formula & symmetry & functional & result \\
\hline
TbFrTe$_{2}$ & R$\bar{3}$m & r²SCAN+rVV10 & electron mass (in the ab plane) 0.40 m_e; electron mass (along c) 0.56 m_e \\
PaFr$_{2}$Cl$_{6}$ & P$\bar{3}$m1 & r²SCAN+rVV10 & electron mass (in the ab plane) 7.6 m_e \\
Li5AsS4Br2 & Amm2 & r2SCAN & electron mass (along b) 0.79 m_e; electron mass (along a) 1.6 m_e; electron mass (along c) 4.0 m_e \\
YSO$_{5}$H & P2$_{1}$/c & r2SCAN & electron mass (at 18° from the normal to the ab plane) 6.2 m_e; electron mass (at 18° from a) 6.8 m_e; electron mass (along b) 9.1 m_e \\
Mg2TiGeN4 & Pmn21 & r2SCAN & electron mass (along a) 0.83 m_e; electron mass (along c) 1.5 m_e; electron mass (along b) 3.0 m_e \\
N$_{2}$H$_{6}$AsF$_{5}$ & Ama2 & r²SCAN+rVV10 & electron mass (along b) 0.85 m_e; electron mass (along c) 1.5 m_e; electron mass (along a) 6.7 m_e \\
HfBaS$_{3}$ & R$\bar{3}$c & r2SCAN & electron mass (in the ab plane) 0.41 m_e; electron mass (along c) 0.35 m_e \\
SnCoO$_{3}$ & R$\bar{3}$ & r²SCAN+U & electron mass (in the ab plane) 0.28 m_e; electron mass (along c) 0.31 m_e \\
C$_{12}$H$_{8}$FeN$_{10}$ & C2/m & r²SCAN+rVV10 & electron mass (at 10° from a) 3.0 m_e; electron mass (at 10° from the normal to the ab plane) 8.2 m_e; electron mass (along b) 20 m_e \\
Hg$_{3}$GeO$_{2}$F$_{6}$ & P$\bar{3}$m1 & r²SCAN+rVV10 & electron mass (in the ab plane) 0.51 m_e; electron mass (along c) 1.0 m_e \\
Sr$_{2}$SeCl$_{2}$ & R$\bar{3}$m & r²SCAN+rVV10 & electron mass (in the ab plane) 0.54 m_e; electron mass (along c) 1.2 m_e \\
SnGa$_{5}$Y$_{3}$O$_{14}$ & P321 & r2SCAN & electron mass (in the ab plane) 0.40 m_e; electron mass (along c) 0.39 m_e \\
CuYb$_{2}$BaO$_{5}$ & Pnma & r2SCAN & electron mass (along b) 16 m_e; electron mass (along c) 34 m_e \\
BiLaO$_{2}$Br$_{2}$ & P4mm & r²SCAN+rVV10 & electron mass (in the ab plane) 0.27 m_e; electron mass (along c) 0.37 m_e \\
AgTaP$_{2}$O$_{8}$ & C2/m & r2SCAN & electron mass (along b) 0.71 m_e; electron mass (at 3° from the normal to the bc plane) 2.2 m_e; electron mass (at 3° from c) 9.6 m_e \\
CuLuOS & P4/nmm & r2SCAN & electron mass (in the ab plane) 0.27 m_e; electron mass (along c) 0.50 m_e \\
CuLa$_{2}$SbS$_{5}$ & Cmc2$_{1}$ & r2SCAN & electron mass (along c) 0.47 m_e; electron mass (along a) 0.66 m_e; electron mass (along b) 1.0 m_e \\
SrSiF & R$\bar{3}$m & r2SCAN & electron mass (in the ab plane) 0.21 m_e; electron mass (along c) 3.0 m_e \\
Li$_{5}$PO$_{4}$F$_{2}$ & Amm2 & r2SCAN & electron mass (along c) 0.64 m_e; electron mass (along b) 0.75 m_e; electron mass (along a) 0.76 m_e \\
Rb2AgCaCl5 & Cmc21 & r²SCAN+rVV10 & electron mass (along a) 0.44 m_e; electron mass (along c) 0.48 m_e; electron mass (along b) 0.58 m_e \\
CsK$_{2}$HoP$_{2}$O$_{8}$ & P$\bar{3}$m1 & r2SCAN & electron mass (in the ab plane) 0.48 m_e; electron mass (along c) 0.47 m_e \\
PrNdO$_{2}$CN$_{2}$ & P3m1 & r2SCAN & electron mass (in the ab plane) 0.81 m_e; electron mass (along c) 3.0 m_e \\
PuULa$_{2}$N$_{6}$ & P2$_{1}$/c & r2SCAN & electron mass (at 13° from the normal to the bc plane) 2.4 m_e; electron mass (along b) 4.3 m_e; electron mass (at 13° from c) 8.9 m_e \\
glaserite-type Mo$_{2}$NaK$_{3}$O$_{8}$ & P$\bar{3}$m1 & r2SCAN & electron mass (in the ab plane) 5.1 m_e; electron mass (along c) 20 m_e \\